First-principles data

Cd3Zn2STe4 [Cm, #8], -3.6% biaxial strain in the (010) plane by r²SCAN -> calculated E_gap 1.28 eV
Ba2RhPd [P-3m1] by r²SCAN -> V/N 30.0 A^3/atom